First-principles data

r²SCAN run on Mg3AgAu2 in P4/mmm finished: E above hull = 11 meV/atom, E_coh per atom = 2.96 eV per atom, electronic density of states at the Fermi level N(E_F) = 0.28 per eV per atom, bare electronic specific heat coefficient γ = 3.90 mJ/(mol K²), ρ = 9.01 g/cm3, energy of formation including the spin-orbit interaction = -0.488 eV per atom
r²SCAN run on orthorhombic Sc5NbCo6 in Immm finished: E above hull = 0.0 meV/atom, E_coh per atom = 4.87 eV per atom, electronic density of states at the Fermi level N(E_F) = 0.33 per eV per atom, bare electronic specific heat coefficient γ = 9.2 mJ/(mol K²), ρ = 6.07 g/cm3
r²SCAN run on monoclinic Sr3U2PuN6 in C2/m finished: E above hull = 17 meV/atom, E_coh per atom = 5.44 eV per atom, electronic density of states at the Fermi level N(E_F) = 0.40 per eV per atom, bare electronic specific heat coefficient γ = 11.3 mJ/(mol K²), ρ = 8.90 g/cm3, energy of formation including the spin-orbit interaction = -1.442 eV per atom
r²SCAN run on Mg7Cu2Ga2 in C2/m finished: E above hull = 79 meV/atom, E_coh per atom = 2.38 eV per atom, electronic density of states at the Fermi level N(E_F) = 0.33 per eV per atom, bare electronic specific heat coefficient γ = 8.6 mJ/(mol K²), ρ = 3.54 g/cm3
r²SCAN run on monoclinic ZrPd2Au6 in C2/m finished: E above hull = 12 meV/atom, E_coh per atom = 4.17 eV per atom, electronic density of states at the Fermi level N(E_F) = 0.33 per eV per atom, bare electronic specific heat coefficient γ = 7.11 mJ/(mol K²), ρ = 15.9 g/cm3, energy of formation including the spin-orbit interaction = -0.349 eV per atom
r²SCAN run on rhombohedral Pt3GaB in R32 finished: E above hull = 10 meV/atom, E_coh per atom = 5.66 eV per atom, electronic density of states at the Fermi level N(E_F) = 0.23 per eV per atom, bare electronic specific heat coefficient γ = 2.70 mJ/(mol K²), ρ = 15.08 g/cm3, energy of formation including the spin-orbit interaction = -0.412 eV per atom
r²SCAN run on tetragonal YScZn2 in P4/mmm finished: E above hull = 4 meV/atom, E_coh per atom = 3.16 eV per atom, electronic density of states at the Fermi level N(E_F) = 0.79 per eV per atom, bare electronic specific heat coefficient γ = 7.44 mJ/(mol K²), ρ = 5.37 g/cm3
r²SCAN run on hexagonal La5Si3C in P6_3/mcm finished: E above hull = 101 meV/atom, E_coh per atom = 5.15 eV per atom, electronic density of states at the Fermi level N(E_F) = 0.96 per eV per atom, bare electronic specific heat coefficient γ = 20.34 mJ/(mol K²), ρ = 5.39 g/cm3
r²SCAN run on Co4As3P in Pm finished: E above hull = 69 meV/atom, E_coh per atom = 4.12 eV per atom, electronic density of states at the Fermi level N(E_F) = 0.33 per eV per atom, bare electronic specific heat coefficient γ = 6.24 mJ/(mol K²), ρ = 8.01 g/cm3
r²SCAN run on tetragonal V5Mn4Pd in P4/mmm finished: E above hull = 64 meV/atom, E_coh per atom = 4.22 eV per atom, electronic density of states at the Fermi level N(E_F) = 0.74 per eV per atom, bare electronic specific heat coefficient γ = 17.5 mJ/(mol K²), ρ = 7.09 g/cm3
r²SCAN run on monoclinic Pt5In in C2/m finished: E above hull = 25 meV/atom, E_coh per atom = 5.40 eV per atom, electronic density of states at the Fermi level N(E_F) = 0.96 per eV per atom, bare electronic specific heat coefficient γ = 13.50 mJ/(mol K²), ρ = 18.96 g/cm3, energy of formation including the spin-orbit interaction = -0.242 eV per atom
r2SCAN+U run on monoclinic Ca3UTi4O12 in Pm finished: E above hull = 16 meV/atom, electronic density of states at the Fermi level N(E_F) = 0.15 per eV per atom, bare electronic specific heat coefficient γ = 7.2 mJ/(mol K²), ρ = 5.38 g/cm3, density of states at the Fermi level with spin-orbit coupling = 0.16 per eV per atom
r²SCAN run on Zn2Sn in Imm2 finished: E above hull = 94 meV/atom, E_coh per atom = 1.97 eV per atom, electronic density of states at the Fermi level N(E_F) = 0.27 per eV per atom, bare electronic specific heat coefficient γ = 1.89 mJ/(mol K²), ρ = 7.09 g/cm3, energy of formation including the spin-orbit interaction = 0.095 eV per atom
r²SCAN run on LaCrAsO in P4/nmm finished: E above hull = 0.0 meV/atom, E_coh per atom = 5.31 eV per atom, electronic density of states at the Fermi level N(E_F) = 0.51 per eV per atom, bare electronic specific heat coefficient γ = 4.80 mJ/(mol K²), ρ = 6.19 g/cm3
r²SCAN run on tetragonal HfP2 in I4/mcm finished: E above hull = 0.0 meV/atom, E_coh per atom = 5.40 eV per atom, electronic density of states at the Fermi level N(E_F) = 0.13 per eV per atom, bare electronic specific heat coefficient γ = 0.93 mJ/(mol K²), ρ = 7.81 g/cm3, energy of formation including the spin-orbit interaction = -1.015 eV per atom; vs expt.: HfP2 (Pnma): density = 8.165 g/cm³ (X-ray)
r²SCAN run on MgAg6In2 in P42/mnm finished: E above hull = 15 meV/atom, E_coh per atom = 2.72 eV per atom, electronic density of states at the Fermi level N(E_F) = 0.27 per eV per atom, bare electronic specific heat coefficient γ = 5.76 mJ/(mol K²), ρ = 9.02 g/cm3
r2SCAN+U run on Sr3Fe2GaO9 in P-3m1 finished: E above hull = 40 meV/atom, electronic density of states at the Fermi level N(E_F) = 0.25 per eV per atom, bare electronic specific heat coefficient γ = 8.8 mJ/(mol K²), ρ = 5.72 g/cm3
r²SCAN run on orthorhombic HfTi5Ru6 in Immm finished: E above hull = 20 meV/atom, E_coh per atom = 6.45 eV per atom, electronic density of states at the Fermi level N(E_F) = 0.19 per eV per atom, bare electronic specific heat coefficient γ = 5.3 mJ/(mol K²), ρ = 9.55 g/cm3, energy of formation including the spin-orbit interaction = -0.824 eV per atom
r²SCAN run on Na3GaNp3S8 in R-3m finished: E above hull = 89 meV/atom, E_coh per atom = 4.49 eV per atom, electronic density of states at the Fermi level N(E_F) = 0.16 per eV per atom, bare electronic specific heat coefficient γ = 5.5 mJ/(mol K²), ρ = 5.07 g/cm3, energy of formation including the spin-orbit interaction = -1.607 eV per atom
r²SCAN run on tetragonal BaYIn2 in P4/mmm finished: E above hull = 24 meV/atom, E_coh per atom = 3.32 eV per atom, electronic density of states at the Fermi level N(E_F) = 0.62 per eV per atom, bare electronic specific heat coefficient γ = 5.84 mJ/(mol K²), ρ = 5.91 g/cm3
r²SCAN run on Ti3Au2Zn4 in C2/m finished: E above hull = 23 meV/atom, E_coh per atom = 3.32 eV per atom, electronic density of states at the Fermi level N(E_F) = 0.54 per eV per atom, bare electronic specific heat coefficient γ = 11.43 mJ/(mol K²), ρ = 9.40 g/cm3, energy of formation including the spin-orbit interaction = -0.362 eV per atom
r²SCAN run on tetragonal Y5Cu2In in I4/mcm finished: E above hull = 27 meV/atom, E_coh per atom = 4.14 eV per atom, electronic density of states at the Fermi level N(E_F) = 1.06 per eV per atom, bare electronic specific heat coefficient γ = 20.08 mJ/(mol K²), ρ = 5.54 g/cm3
r²SCAN run on tetragonal Ac3V2N6 in I4/mmm finished: E above hull = 0.0 meV/atom, E_coh per atom = 5.84 eV per atom, electronic density of states at the Fermi level N(E_F) = 0.23 per eV per atom, bare electronic specific heat coefficient γ = 5.9 mJ/(mol K²), ρ = 8.75 g/cm3, energy of formation including the spin-orbit interaction = -1.416 eV per atom
r2SCAN+rVV10 run on Tl3CrSn2Se6 in C2/m finished: E above hull = 20 meV/atom, E_coh per atom = 3.37 eV per atom, electronic density of states at the Fermi level N(E_F) = 0.32 per eV per atom, bare electronic specific heat coefficient γ = 9.0 mJ/(mol K²), ρ = 7.36 g/cm3, energy of formation including the spin-orbit interaction = -0.510 eV per atom